Computed values

Calculations on Pt (Fm-3m) with DFT-LDA yield a volume of the unit cell of 58.82 Å³, a number of atoms in the cell of 4 and a volume per atom of 14.70 Å³.
Calculations on IrPd3 (C2/c) with DFT-LDA yield a unit-cell volume of 224.0 Å³, a number of formula units Z of 4 and a volume per atom of 14.00 Å³.
Calculations on NbKO3 (P-1) with r2SCAN meta-GGA yield a unit cell volume (Z = 4) of 324.0 Å³.
Calculations on NaSc2AuO4 (C2/m) with SevenNet-0 (machine-learned potential) yield a conventional cell volume of 229.7 Å³ and a number of formula units Z of 2.
With r2SCAN meta-GGA, we obtain for MgBeSnPbP4 (I-4) a unit cell volume (16 atoms) of 366.4 Å³.
Calculations on SnPb2MgSeS3 (Pm) with MACE-MPA-0 (machine-learned potential) yield a cell volume V of 204.4 Å³ and a number of atoms in the cell of 8.
With r2SCAN meta-GGA, we obtain for Ge2Te3 (P-1) a unit cell volume of 373.0 Å³, a number of atoms in the cell of 10 and a volume per atom of 37.30 Å³.
Calculations on NiB4O7 (Cmcm) with r2SCAN+U yield a unit cell volume (Z = 4) of 357.6 Å³.
Calculations on TaTe2 (Pa-3) with rev-vdW-DF2 yield a volume of the conventional unit cell (12 atoms) of 320.9 Å³.
With DFT (PBEsol), we obtain for RbCs2Br3F6 (C2/m) a unit-cell volume of 707.3 Å³, a number of atoms in the cell of 24 and a volume per atom of 29.47 Å³.
With r2SCAN meta-GGA, we obtain for MoNbO2 (Pm) a volume of the unit cell of 456.1 Å³ and a number of formula units Z of 9.
With vdW-DF3-opt2, we obtain for MgBa2 (I4/mmm) a unit cell volume (Z = 2) of 281.6 Å³.
With r2SCAN+rVV10, we obtain for IrBiO3 (C2/c) a volume of the unit cell of 2186 Å³ and a number of atoms in the cell of 160.
With r2SCAN meta-GGA, we obtain for Co2Ir2Ni (Cm) a conventional cell volume of 123.6 Å³, a number of atoms in the cell of 10 and a volume per atom of 12.36 Å³.
With PET-MAD-S 1.6+D3(BJ) (machine-learned potential), we obtain for InSe (R3m) a unit cell volume (hexagonal axes, 12 atoms) of 350.7 Å³.
Calculations on Ta3IrO9 (P6322) with r2SCAN meta-GGA yield a conventional cell volume (Z = 2) of 329.2 Å³.